Simulation summary

MgAl2B28 (Cm) by r2SCAN meta-GGA -> bulk-to-shear modulus ratio 1.06, longitudinal sound velocity 12.8 km s⁻¹, S-wave velocity V_S 8.25 km s⁻¹, Debye-averaged speed of sound 9.05 km s⁻¹, Debye temperature 1359 K, minimum lattice thermal conductivity 4.1 W/m-K
AlB₁₂C₂ (Cm) by r2SCAN meta-GGA -> bulk-to-shear modulus ratio 1.10, longitudinal sound velocity 14.0 km s⁻¹, S-wave velocity V_S 8.96 km s⁻¹, Debye-averaged speed of sound 9.84 km s⁻¹, Debye temperature 1487 K, minimum lattice thermal conductivity 4.6 W/m-K
MgNiRhSb (F4̄3m) by r2SCAN meta-GGA (remark: metallic, and in good metals electrons carry most of the heat) -> bulk-to-shear modulus ratio 4.23, longitudinal sound velocity 4.74 km s⁻¹, S-wave velocity V_S 2.01 km s⁻¹, Debye-averaged speed of sound 2.27 km s⁻¹, Debye temperature 273 K, minimum lattice thermal conductivity 0.80 W/m-K
C₂₄H₃₀B₂N₂O₂ (P1̄) by r2SCAN+rVV10 -> bulk-to-shear modulus ratio 2.16, longitudinal sound velocity 3.83 km s⁻¹, S-wave velocity V_S 2.05 km s⁻¹, Debye-averaged speed of sound 2.29 km s⁻¹, Debye temperature 338 K, minimum lattice thermal conductivity 1.1 W/m-K
GeIrMnTi (F4̄3m) by r2SCAN meta-GGA -> bulk-to-shear modulus ratio 2.03, longitudinal sound velocity 5.88 km s⁻¹, S-wave velocity V_S 3.21 km s⁻¹, Debye-averaged speed of sound 3.58 km s⁻¹, Debye temperature 450 K, minimum lattice thermal conductivity 1.2 W/m-K
CaO₁₁P₂Ta₂ (C2/c) by r2SCAN meta-GGA -> bulk-to-shear modulus ratio 1.73, longitudinal sound velocity 5.88 km s⁻¹, S-wave velocity V_S 3.36 km s⁻¹, Debye-averaged speed of sound 3.73 km s⁻¹, Debye temperature 471 K, minimum lattice thermal conductivity 1.3 W/m-K
AuMg₄Pd₂Pt (R3̄m) by r2SCAN meta-GGA (remark: metallic, and in good metals electrons carry most of the heat) -> bulk-to-shear modulus ratio 3.98, longitudinal sound velocity 3.98 km s⁻¹, S-wave velocity V_S 1.73 km s⁻¹, Debye-averaged speed of sound 1.95 km s⁻¹, Debye temperature 230 K, minimum lattice thermal conductivity 0.65 W/m-K
Ir₂MgNb (P4/mmm) by r2SCAN meta-GGA (remark: metallic, and in good metals electrons carry most of the heat) -> bulk-to-shear modulus ratio 2.21, longitudinal sound velocity 4.58 km s⁻¹, S-wave velocity V_S 2.43 km s⁻¹, Debye-averaged speed of sound 2.72 km s⁻¹, Debye temperature 324 K, minimum lattice thermal conductivity 0.84 W/m-K
Sc₃Se₂Te₂ (C2/m) by r2SCAN+rVV10 (remark: metallic, and in good metals electrons carry most of the heat) -> bulk-to-shear modulus ratio 1.52, longitudinal sound velocity 4.53 km s⁻¹, S-wave velocity V_S 2.68 km s⁻¹, Debye-averaged speed of sound 2.97 km s⁻¹, Debye temperature 302 K, minimum lattice thermal conductivity 0.64 W/m-K
Cu₂La₂Pd (C2/m) by r2SCAN meta-GGA (remark: metallic, and in good metals electrons carry most of the heat) -> bulk-to-shear modulus ratio 3.54, longitudinal sound velocity 3.40 km s⁻¹, S-wave velocity V_S 1.54 km s⁻¹, Debye-averaged speed of sound 1.74 km s⁻¹, Debye temperature 181 K, minimum lattice thermal conductivity 0.44 W/m-K
AgBiMg₃ (P2₁/m) by r2SCAN meta-GGA (remark: metallic, and in good metals electrons carry most of the heat) -> bulk-to-shear modulus ratio 2.63, longitudinal sound velocity 3.50 km s⁻¹, S-wave velocity V_S 1.76 km s⁻¹, Debye-averaged speed of sound 1.97 km s⁻¹, Debye temperature 205 K, minimum lattice thermal conductivity 0.48 W/m-K
EuH₄N₁₂P₆ (Fmm2) by r2SCAN meta-GGA -> bulk-to-shear modulus ratio 1.55, longitudinal sound velocity 7.44 km s⁻¹, S-wave velocity V_S 4.38 km s⁻¹, Debye-averaged speed of sound 4.86 km s⁻¹, Debye temperature 657 K, minimum lattice thermal conductivity 1.9 W/m-K
GdGe₂Pt (Immm) by r2SCAN meta-GGA (remark: metallic, and in good metals electrons carry most of the heat) -> bulk-to-shear modulus ratio 1.99, longitudinal sound velocity 4.37 km s⁻¹, S-wave velocity V_S 2.39 km s⁻¹, Debye-averaged speed of sound 2.67 km s⁻¹, Debye temperature 295 K, minimum lattice thermal conductivity 0.70 W/m-K
InLaSr₂Te₄ (P2/m) by r2SCAN+rVV10 -> bulk-to-shear modulus ratio 1.79, longitudinal sound velocity 3.45 km s⁻¹, S-wave velocity V_S 1.95 km s⁻¹, Debye-averaged speed of sound 2.17 km s⁻¹, Debye temperature 195 K, minimum lattice thermal conductivity 0.37 W/m-K
Ni2ZnGa2 (P-3m1) by r2SCAN meta-GGA (remark: metallic, and in good metals electrons carry most of the heat) -> bulk-to-shear modulus ratio 2.12, longitudinal sound velocity 5.37 km s⁻¹, S-wave velocity V_S 2.89 km s⁻¹, Debye-averaged speed of sound 3.23 km s⁻¹, Debye temperature 403 K, minimum lattice thermal conductivity 1.1 W/m-K
Ba₃Cl₂Cu₂O₄ (Pmma) by r2SCAN meta-GGA -> bulk-to-shear modulus ratio 2.11, longitudinal sound velocity 4.28 km s⁻¹, S-wave velocity V_S 2.31 km s⁻¹, Debye-averaged speed of sound 2.58 km s⁻¹, Debye temperature 287 K, minimum lattice thermal conductivity 0.69 W/m-K